DFT results

| Compound | Symmetry | Theory | Remark | Result |
|---|---|---|---|---|
| monoclinic SiAsN3 | P2_1, no. 4 | r²SCAN | - | volume of the conventional unit cell (Z = 2) 123.9 Å³ |
| monoclinic ordered Ag4Al0.5Ga2.5 | Pm, no. 6 | HSE06 | - | volume of the conventional unit cell 243.6 Å³; number of atoms in the cell 14 |
| Zn4Ga5Al2 | Immm | r²SCAN | - | unit cell volume 369.6 Å³; number of atoms in the cell 22; volume per atom 16.80 Å³ |
| tetragonal Sc4TiCd5 | P4/mmm, no. 123 | r²SCAN | doubtful | unit cell volume 212.3 Å³; number of formula units Z 1 |
| monoclinic Zr6In3CAs2 | Cm, no. 8 | PBEsol | - | cell volume V (Z = 2) 496.7 Å³ |
| SrBi2O4 | C2/m | rVV10 | - | cell volume V (Z = 4) 517.9 Å³ |
| cubic TiMo | Pm-3m, no. 221 | PBEsol+SOC | - | unit cell volume (2 atoms) 30.60 Å³ |
| tetragonal Y2CuZnSb2O2 | P-4m2, no. 115 | r²SCAN | - | cell volume 152.3 Å³; number of formula units Z 1 |
| monoclinic SrMn2O4 | C2/c, no. 15 | PBE | - | volume of the unit cell (Z = 4) 355.7 Å³ |
| cubic KPbTaTcO6 | F-43m, no. 216 | r²SCAN | - | unit cell volume (Z = 4) 508.0 Å³; volume per atom 12.70 Å³ |
| hexagonal YCuSn | P6_3mc, no. 186 | r2SCAN+SOC | - | cell volume V 129.0 Å³; number of formula units Z 2 |
| orthorhombic Li2SrMg10 | Fmmm, no. 69 | r²SCAN | - | unit cell volume (52 atoms) 1262 Å³ |
| rhombohedral tin monophosphide | R3m, no. 160 | r²SCAN | - | conventional cell volume (hexagonal axes, Z = 6) 332.8 Å³ |
| orthorhombic SnSi2CGe2 | Imm2, no. 44 | SevenNet-l3i5 (machine-learned potential) | - | unit cell volume (Z = 2) 234.6 Å³ |
| orthorhombic MnCoB | Pmma, no. 51 | r²SCAN | - | unit cell volume (Z = 4) 115.1 Å³ |
| rhombohedral Hf2CBi2 | R-3m, no. 166 | r2SCAN+rVV10 | - | unit cell volume (hexagonal axes, Z = 3) 329.8 Å³; volume per atom 21.99 Å³ |
| hexagonal Li17Sr2 | P6/mmm, no. 191 | r²SCAN | - | unit cell volume (Z = 1) 481.5 Å³ |
| orthorhombic YIn3As2Br6 | Fmmm, no. 69 | PBEsol | - | unit-cell volume 1423 Å³; number of formula units Z 4; volume per atom 29.64 Å³ |
| triclinic CuC2NH2I | P-1, no. 2 | r2SCAN+D3(BJ) | - | unit cell volume (Z = 2) 207.0 Å³ |
| gallium antimonide | - | PBE+D3(BJ) | - | conventional cell volume (Z = 4) 233.9 Å³ |
| hexagonal osmium diboride | P6_3/mmc, no. 194 | r2SCAN+SOC | - | volume of the unit cell 54.23 Å³; number of atoms in the cell 6 |
| cubic Ca3YH9 | Pm-3m, no. 221 | PBE | - | unit cell volume (Z = 1) 154.6 Å³ |
| Cs2SiBrI5 | I4mm | r²SCAN | - | unit cell volume (Z = 2) 758.8 Å³ |
| tetragonal BaCoGa6 | P4/mmm, no. 123 | r²SCAN | - | conventional cell volume 152.8 Å³; number of formula units Z 1 |
| trigonal RbMg(SO4)2 | P-3, no. 147 | r²SCAN | - | unit cell volume 178.2 Å³; number of atoms in the cell 12 |
| L10 FeNi | - | WC | - | unit cell volume 21.67 Å³; number of atoms in the cell 2 |
| InBNAs | Amm2 | r2SCAN+D3(BJ) | - | cell volume 154.6 Å³; number of formula units Z 2 |
| orthorhombic GaOF | Pnma, no. 62 | r2SCAN+rVV10 | - | unit-cell volume (Z = 4) 134.5 Å³ |
| tetragonal LiHg2AlSe4 | I-4, no. 82 | r²SCAN | - | cell volume (Z = 2) 415.6 Å³ |
| tetragonal Cd2ZnS2Se | I-4m2, no. 119 | PET-OMat-S (machine-learned potential) | - | volume of the unit cell (Z = 2) 302.0 Å³ |
| rhombohedral Sn3ZnO4 | R3m, no. 160 | rev-vdW-DF2 | - | unit cell volume (hexagonal axes) 407.8 Å³; number of formula units Z 3 |
| triclinic Na2HPO4·H2O | P-1, no. 2 | r²SCAN | - | unit cell volume (22 atoms) 219.3 Å³ |